Calculated properties

| crystal | symmetry | functional | bulk/shear modulus ratio | v_l [km/s] | transverse sound velocity [km/s] | mean sound velocity v_m [km/s] | Debye temp. [K] | minimum phonon thermal conductivity [W m-1 K-1] |
|---|---|---|---|---|---|---|---|---|
| Sc3O7P | R3m | r2SCAN | 3.43 | 7.42 | 3.40 | 3.83 | 484 | 1.4 |
| gallium aluminum selenide GaAlSe3 | Cc | r²SCAN+rVV10 | 1.56 | 3.98 | 2.34 | 2.59 | 265 | 0.57 |